{"compound": "Mg2SiO4", "space_group": "Cmc21", "system": "Si on Mg's site, site 4a at 0 0.36 0.17", "method": "HSE06", "remark": "further charges may be stable", "(2+/0) transition level above the valence band [eV]": 5.26, "(2+/0) transition level below the conduction band [eV]": 1.49}